DFT results

NaLa2TaS3O3 in Pc / BEEF-vdW (remark: doubtful: it includes the strain energy of another functional's geometry) / energy relative to the composition-weighted average of NaLa2TaO6 and NaLa2TaS6 in their P21/c forms: 29.67 meV atom⁻¹